Calculated properties

- Pd5InSe (space group P4/mmm): phonons alone in PBEsol, at 300 K electron mean free path λ (300 K) 9.6 nm
- Ga$_2$Ni$_2$Ge (space group No. 164): phonons alone in PBEsol, at 300 K electron mean free path λ (300 K) 15.0 nm
- Bi$_2$YLu (space group No. 166): phonons alone in PBEsol, at 300 K electron mean free path λ (300 K) 27.6 nm
- SrNi₂GeSi (space group I4mm): phonons alone in PBEsol, at 300 K electron mean free path λ (300 K) 4.4 nm